First-principles data

r2SCAN, quasi-harmonic to first order, at constant pressure, with the electrons' part, if any predicts that Ba1 Na1 O6 Ta2 (P4/mmm) has a heat capacity at constant pressure at 300 K by r2SCAN of 205 J/(mol K).

PBEsol, quasi-harmonic to first order, at constant pressure predicts that B6 Cr2 La1 (Immm) has a heat capacity at constant pressure at 300 K by PBEsol of 149.4 J/(mol K).

r2SCAN, harmonic gives O12 Sc1 Y7 (R-3) a ratio of the lowest phonon gap's upper edge to its lower (1 if there is no gap) by r2SCAN of 1.03, a zero-point energy by r2SCAN of 60.9 meV per atom and a vibrational entropy at 298 K by r2SCAN of 388 J/(mol K).

a learned potential, harmonic, at constant volume, on a structure that the potential relaxed and DFT didn't predicts that Ag4 C16 Cl7 Cs3 (Pm) has a harmonic heat capacity at 298 K by a learned potential of 474 J/(mol K).